DFT results

crystal, symmetry, system, method, tin isomer shift referenced to SnO2 or CaSnO3 [mm/s], tin quadrupole splitting Δ [mm/s], main component Vzz of the EFG tensor at Sn [×10²¹ V/m²], asymmetry parameter η of the Sn EFG tensor
CaRh3SnGe, "P-6m2, #187", 119Sn Mössbauer effect, r2SCAN, 1.65, 1.19, -14.3, 0.00
La4SnAs2Te, "P2/m, #10", 119Sn Mössbauer effect, r2SCAN+rVV10, 2.07, -0.75, 8.79, 0.42
Co3SnTe5, "P2/m, #10", 119Sn Mössbauer effect, r2SCAN, 2.31, -1.53, 17.2, 0.65
SnP4O11, "Cmce, #64", 119Sn Mössbauer effect, r2SCAN, 4.18, 0.91, -10.9, 0.07